DFT results

Formula, Space group, Method, Lowest optical-branch frequency at the BZ center (negative for an imaginary mode) [cm⁻¹]
PdFe₄Cr, "F4̄3m, No. 216", HSE06, -254.4